Simulation summary

Cd3Zn2TeSe4 [Imm2] / r²SCAN+rVV10 / heat capacity C_v at 50 K 104 J/(mol K) / heat capacity C_v at 100 K 183 J/(mol K) / heat capacity C_v at 200 K 229 J/(mol K) / heat capacity C_v at 298 K 240 J/(mol K) / heat capacity C_v at 600 K 247 J/(mol K) / heat capacity C_v at 1000 K 249 J/(mol K)
NbMnFeAl [F-43m] / PBEsol+DMFT / electronic specific-heat coefficient γ 25.848 mJ/(mol K²)
HfCrSb4 [Cm] / DFT-r2SCAN / ΔE_hull 125 meV/atom / cohesive energy 3.50 eV atom⁻¹ / electronic DOS g(E_F) 0.48 per eV per atom / band-structure Sommerfeld coefficient γ_band 6.78 mJ/(mol K²) / ρ_calc 8.25 g/cm^3 / energy of formation including the spin-orbit interaction -0.161 eV atom⁻¹
GaAl3P4 [P-43m] / DFT-r2SCAN / heat capacity C_v at 50 K 24.0 J/(mol K) / heat capacity C_v at 100 K 70.4 J/(mol K) / heat capacity C_v at 200 K 136.8 J/(mol K) / heat capacity C_v at 298 K 165.6 J/(mol K) / heat capacity C_v at 600 K 190.4 J/(mol K) / heat capacity C_v at 1000 K 196.0 J/(mol K)